DFT results

When M'-europium orthotantalate is calculated with r2SCAN meta-GGA, the number of 5d electrons per europium atom in filled states is 1.1, the normalized first moment of the occupied Eu 5d projected density of states about the VBM is -3.01 eV, the number of 4f electrons per europium atom in filled states is 6.2, the normalized first moment of the occupied Eu 4f projected density of states about the VBM is -0.75 eV, the number of 5d electrons per tantalum atom in filled states is 2.3 and the normalized first moment of the occupied Ta 5d projected density of states about the VBM is -3.62 eV.
We ran r2SCAN meta-GGA on Al2Ni9V (P4/mmm, No. 123) and found that its density of states at the Fermi energy is 0.50 per eV per atom.
We ran r2SCAN meta-GGA on Ni64Ti17Zr19 glass (remark: a learned potential made the glass; some cells are partly ordered) and found that its DC electrical resistivity at 300 K in the Kubo–Greenwood formalism is 170 uOhm cm.
We ran r²SCAN+rVV10 on MnNiS4 (C2/m, No. 12) (temperature: 600 K) (remark: metallic, and in good metals electrons carry most of the heat; the lattice part leaves out scattering by electrons, so may be too high) and found that its lattice contribution to the thermal conductivity parallel to a is 5.6 W/mK, its LTC along the b-axis is 27 W/mK and its lattice part of the thermal conductivity along c is 21 W/mK.
We ran r²SCAN+rVV10 on CdGeKTe4Tl (I222, No. 23) and found that its hole mass along the b-axis is 0.37 m0, its mh* (∥ a) is 1.6 m0 and its hole effective mass along [001] is 2.7 m0.
When Fr2Ga2As2Se (C2/m) is calculated with r²SCAN+rVV10, the energy above hull (E_hull) is 81 meV per atom, the crystal density is 6.11 g cm⁻³ and the DFT+SOC formation energy is -0.704 eV per atom.
When Cu2GeHgSe2Te2 (C2, No. 5) is calculated with r²SCAN+rVV10, the shear modulus μ is 23 GPa and the Young's modulus is 61 GPa.
We ran HSE06 hybrid DFT on As2Zr3 (100) (Pnma, No. 62) (slab thickness = 10.5 Å) and found that its calculated band-gap energy is 0.00 eV.
When Ni_V in brannerite-type cadmium metavanadate (C2/m, No. 12) is calculated with r²SCAN with HSE06 band edges, the 0–0 transition energy for electron capture starting from charge state 0 is 1.85 eV and the configuration-coordinate crossing-point barrier for electron capture by the 0 charge state is 0.01 eV.
We ran HSE06+SOC on Ba2GeSe2Te2 (P2_1/m, No. 11) and found that its Seebeck coefficient S of the undoped material in its most conductive direction at 900 K is -623 μV/K, its thermoelectric power of the undoped crystal along its second-best conducting axis at 900 K is 345 μV/K and its intrinsic thermopower along the third most conductive direction at 900 K is 688 μV/K.
We ran r2SCAN meta-GGA on Fe substituting for Mn (12-fold site) in Mn2Ge (I4/mmm) (5% Fe) and found that its near-Fermi-level density of states (DOS, window half-width ≈ 0.4 eV) is 0.662 states/eV per atom, its spin polarization around the Fermi energy is 1.21 %, its total magnetization of the cell is 50.98 μB and its maximum local spin moment is 3.112 μB.
When calcium tetraborate (Cmcm, No. 63) is calculated with GGA-PBEsol, the me* is 0.73 m0.